First-principles data

NbOBr3 (space group P-421m) was studied in r2SCAN+rVV10, where its CBM effective mass equals 5.70 m_e.